DFT results

When PdTi₁₁O₂₄(113) (P2) is calculated with r2SCAN+U, the adsorption energy of H₂O at a cation site is -2.02 eV, the adsorption energy of NH₃ at a cation site is -2.52 eV and the E_ads(H₂O) − E_ads(NH₃) on a metal or metalloid ion is 0.50 eV.